- Cu3SeI (P1): HSE06 calculated least direct gap 1.28 eV, calculated band gap with spin-orbit coupling 1.27 eV, calculated least direct gap with spin-orbit coupling 1.27 eV
- ZrTi4Pd5 (P4/mmm): r²SCAN energy of formation -0.54 eV/atom